| Formula | Method | Remark | Result | lab value |
|---|---|---|---|---|
| monoclinic La$_{2}$Si$_{2}$O$_{7}$(011)/cubic TlCl(100) junction | r2SCAN+rVV10 with HSE06 band edges | - | valence band lineup (La$_{2}$Si$_{2}$O$_{7}$ measured from TlCl) -1.13 eV; conduction band lineup (La$_{2}$Si$_{2}$O$_{7}$ measured from TlCl) 3.55 eV | - |
| monoclinic ZrSe$_{3}$(001)/cubic BaO(100) junction | r2SCAN+rVV10 with HSE06 band edges | - | valence band lineup (ZrSe$_{3}$ measured from BaO) -0.0949 eV; conduction band lineup (ZrSe$_{3}$ measured from BaO) -2.37 eV | - |
| hexagonal Si$_{3}$N$_{4}$(11$\bar{2}$0)/TiO$_{2}$(110) [P4$_{2}$/mnm] junction | r2SCAN+rVV10 with HSE06 band edges | - | valence band lineup (Si$_{3}$N$_{4}$ measured from TiO$_{2}$) -0.362 eV; conduction band lineup (Si$_{3}$N$_{4}$ measured from TiO$_{2}$) 2.05 eV | - |
| tetragonal CuGaS$_{2}$(101)/tetragonal Ga$_{2}$AsP(100) [zincblende (110)] junction | r2SCAN+rVV10 with HSE06 band edges | - | valence band lineup (CuGaS$_{2}$ measured from Ga$_{2}$AsP) -0.371 eV; conduction band lineup (CuGaS$_{2}$ measured from Ga$_{2}$AsP) 0.0528 eV | - |
| C2/c Y2GeO5(20-1) on P63/mmc MoSe2(0001) | r2SCAN+rVV10 with HSE06 band edges | - | valence band lineup (Y$_{2}$GeO$_{5}$ measured from MoSe$_{2}$) -1.88 eV; conduction band lineup (Y$_{2}$GeO$_{5}$ measured from MoSe$_{2}$) 2.58 eV | - |
| hexagonal CuAlO$_{2}$(10$\bar{1}$0)/cubic ZnSe(100) junction | r2SCAN+rVV10 with HSE06 band edges | - | valence band lineup (CuAlO$_{2}$ measured from ZnSe) -1.29 eV; conduction band lineup (CuAlO$_{2}$ measured from ZnSe) -0.13 eV | - |
| tetragonal AgTaF$_{6}$(001)/rhombohedral B(01$\bar{1}$2) junction | r2SCAN+rVV10 with HSE06 band edges | - | valence band lineup (AgTaF$_{6}$ measured from B) -3.52 eV; conduction band lineup (AgTaF$_{6}$ measured from B) -0.37 eV | - |
| tetragonal SrMoO$_{4}$(001)/tetragonal Si$_{3}$Ge(110) [diamond structure (100)] junction | r2SCAN+rVV10 with HSE06 band edges | - | valence band lineup (SrMoO$_{4}$ measured from Si$_{3}$Ge) -4.46 eV; conduction band lineup (SrMoO$_{4}$ measured from Si$_{3}$Ge) -0.10 eV | - |
| trigonal Ge$_{2}$Sb$_{2}$Te$_{5}$(0001)/hexagonal MoS$_{2}$(0001) junction | r2SCAN+rVV10 with HSE06 band edges | - | valence band lineup (Ge$_{2}$Sb$_{2}$Te$_{5}$ measured from MoS$_{2}$) 0.94 eV; conduction band lineup (Ge$_{2}$Sb$_{2}$Te$_{5}$ measured from MoS$_{2}$) -0.17 eV | - |
| monoclinic As$_{2}$Se$_{3}$(010)/tetragonal ZnSnSb$_{2}$(110) junction | r2SCAN+rVV10 with HSE06 band edges | - | valence band lineup (As$_{2}$Se$_{3}$ measured from ZnSnSb$_{2}$) -0.93 eV; conduction band lineup (As$_{2}$Se$_{3}$ measured from ZnSnSb$_{2}$) 0.67 eV | - |
| Fd-3m ZnGa2O4(110) on Fddd Ag2SO4(011) | r2SCAN+rVV10 with HSE06 band edges | - | valence band lineup (ZnGa$_{2}$O$_{4}$ measured from Ag$_{2}$SO$_{4}$) -0.77 eV; conduction band lineup (ZnGa$_{2}$O$_{4}$ measured from Ag$_{2}$SO$_{4}$) 0.49 eV | - |
| Fm-3m MgS(100) on Pnma YCrO3(100), fit 3 | r2SCAN+rVV10 with HSE06 band edges | - | valence band lineup (MgS measured from YCrO$_{3}$) 0.965 eV; conduction band lineup (MgS measured from YCrO$_{3}$) 0.367 eV | - |
| monoclinic Y$_{2}$SiO$_{5}$(11$\bar{1}$)/monoclinic Al$_{2}$Ge$_{2}$O$_{7}$(100) junction | r2SCAN+rVV10 with HSE06 band edges | - | valence band lineup (Y$_{2}$SiO$_{5}$ measured from Al$_{2}$Ge$_{2}$O$_{7}$) 0.80 eV; conduction band lineup (Y$_{2}$SiO$_{5}$ measured from Al$_{2}$Ge$_{2}$O$_{7}$) 1.70 eV | - |
| cubic BaF$_{2}$(111)/rhombohedral SrCN$_{2}$(01$\bar{1}$2) junction | r2SCAN+rVV10 with HSE06 band edges | - | valence band lineup (BaF$_{2}$ measured from SrCN$_{2}$) -3.91 eV; conduction band lineup (BaF$_{2}$ measured from SrCN$_{2}$) 0.52 eV | - |
| Pca21 ZrO2(210) on Cmc21 Si2N2O(100), fit 3 | r2SCAN+rVV10 with HSE06 band edges | - | valence band lineup (ZrO$_{2}$ measured from Si$_{2}$N$_{2}$O) -0.766 eV; conduction band lineup (ZrO$_{2}$ measured from Si$_{2}$N$_{2}$O) -1.92 eV | - |
| trigonal MgCl$_{2}$(0001)/tetragonal BaHI(001) junction | r2SCAN+rVV10 with HSE06 band edges | - | valence band lineup (MgCl$_{2}$ measured from BaHI) -2.97 eV; conduction band lineup (MgCl$_{2}$ measured from BaHI) 0.542 eV | - |
| cubic ZnSe(110)/tetragonal ZnGeAs$_{2}$(110) junction | r2SCAN+rVV10 with HSE06 band edges | not checked against measurements | valence band lineup (ZnSe measured from ZnGeAs$_{2}$) -1.02 eV; conduction band lineup (ZnSe measured from ZnGeAs$_{2}$) 0.30 eV | - |
| cubic Cu$_{3}$NbSe$_{4}$(100)/tetragonal BiOCl(001) junction | r2SCAN+rVV10 with HSE06 band edges | - | valence band lineup (Cu$_{3}$NbSe$_{4}$ measured from BiOCl) 2.80 eV; conduction band lineup (Cu$_{3}$NbSe$_{4}$ measured from BiOCl) 1.58 eV | - |
| cubic AgBr(100)/orthorhombic BaZnF$_{4}$(010) junction, fit 2 | r2SCAN+rVV10 with HSE06 band edges | - | valence band lineup (AgBr measured from BaZnF$_{4}$) 3.38 eV; conduction band lineup (AgBr measured from BaZnF$_{4}$) -1.84 eV | - |
| cubic AlSb(110)/SiO$_{2}$(100) [I$\bar{4}$2d] junction | r2SCAN+rVV10 with HSE06 band edges | - | valence band lineup (AlSb measured from SiO$_{2}$) 4.06 eV; conduction band lineup (AlSb measured from SiO$_{2}$) -2.21 eV | - |
| cubic GaN(110)/rhombohedral CaPtF$_{6}$(12$\bar{3}$2) junction | r2SCAN+rVV10 with HSE06 band edges | - | valence band lineup (GaN measured from CaPtF$_{6}$) 2.62 eV; conduction band lineup (GaN measured from CaPtF$_{6}$) 0.975 eV | - |
| Pm-3m Mg3NF3(100) on Fd-3m Ge(100) | r2SCAN+rVV10 with HSE06 band edges | - | valence band lineup (Mg$_{3}$NF$_{3}$ measured from Ge) -3.52 eV; conduction band lineup (Mg$_{3}$NF$_{3}$ measured from Ge) 1.29 eV | - |
| P63/mmc K3P(0001) on P63/mmc SrIn2P2(0001) | r2SCAN+rVV10 with HSE06 band edges | - | valence band lineup (K$_{3}$P measured from SrIn$_{2}$P$_{2}$) -0.39 eV; conduction band lineup (K$_{3}$P measured from SrIn$_{2}$P$_{2}$) -0.52 eV | - |
| orthorhombic YAlO$_{3}$(110)/rhombohedral NaNO$_{3}$(0001) junction | r2SCAN+rVV10 with HSE06 band edges | - | valence band lineup (YAlO$_{3}$ measured from NaNO$_{3}$) 1.39 eV; conduction band lineup (YAlO$_{3}$ measured from NaNO$_{3}$) 3.62 eV | - |
| trigonal Tm$_{2}$O$_{2}$S(01$\bar{1}$1)/orthorhombic Si$_{2}$N$_{2}$O(110) junction | r2SCAN+rVV10 with HSE06 band edges | 4f levels left out | valence band lineup (Tm$_{2}$O$_{2}$S measured from Si$_{2}$N$_{2}$O) -0.08 eV; conduction band lineup (Tm$_{2}$O$_{2}$S measured from Si$_{2}$N$_{2}$O) -2.60 eV | - |
| Pnma LaLuO3(100) on R32 Ga7Te10(01-12) | r2SCAN+rVV10 with HSE06 band edges | - | valence band lineup (LaLuO$_{3}$ measured from Ga$_{7}$Te$_{10}$) -1.59 eV; conduction band lineup (LaLuO$_{3}$ measured from Ga$_{7}$Te$_{10}$) 3.48 eV | - |
| orthorhombic ThS$_{2}$(011)/rhombohedral Ba$_{3}$W$_{2}$O$_{9}$(01$\bar{1}$2) junction | r2SCAN+rVV10 with HSE06 band edges | - | valence band lineup (ThS$_{2}$ measured from Ba$_{3}$W$_{2}$O$_{9}$) 2.45 eV; conduction band lineup (ThS$_{2}$ measured from Ba$_{3}$W$_{2}$O$_{9}$) -0.82 eV | - |
| tetragonal BaSrTi$_{2}$O$_{6}$(110) [perovskite (100)]/orthorhombic Sb$_{2}$Se$_{3}$(100) junction | r2SCAN+rVV10 with HSE06 band edges | - | valence band lineup (BaSrTi$_{2}$O$_{6}$ measured from Sb$_{2}$Se$_{3}$) -1.47 eV; conduction band lineup (BaSrTi$_{2}$O$_{6}$ measured from Sb$_{2}$Se$_{3}$) 0.49 eV | - |
| P4/nmm NdSF(001) on Fm-3m CaS(100), fit 2 | r2SCAN+rVV10 with HSE06 band edges | 4f levels left out | valence band lineup (NdSF measured from CaS) -1.32 eV; conduction band lineup (NdSF measured from CaS) -2.66 eV | - |
| Pmn21 AgCd2GaS4(100) on P213 RuSi(100) | r2SCAN+rVV10 with HSE06 band edges | - | valence band lineup (AgCd$_{2}$GaS$_{4}$ measured from RuSi) -1.08 eV; conduction band lineup (AgCd$_{2}$GaS$_{4}$ measured from RuSi) 0.446 eV | - |
| tetragonal AlGaAs$_{2}$(001) [zincblende (100)]/cubic GaAs(100) junction, fit 2 | r2SCAN+rVV10 with dielectric-dependent hybrid r2SCAN band edges | not checked against measurements | valence band lineup (AlGaAs$_{2}$ measured from GaAs) -0.28 eV; conduction band lineup (AlGaAs$_{2}$ measured from GaAs) 0.23 eV | the interface of GaAs with Ga0.5Al0.5As: valence band offset 210 meV (in size, deduced from two-dimensional hole gas at modulation-doped heterojunction) |
| orthorhombic Bi$_{2}$Al$_{4}$O$_{9}$(100)/cubic Si(100) junction, fit 4 | r2SCAN+rVV10 with HSE06 band edges | - | valence band lineup (Bi$_{2}$Al$_{4}$O$_{9}$ measured from Si) -1.82 eV; conduction band lineup (Bi$_{2}$Al$_{4}$O$_{9}$ measured from Si) 0.927 eV | - |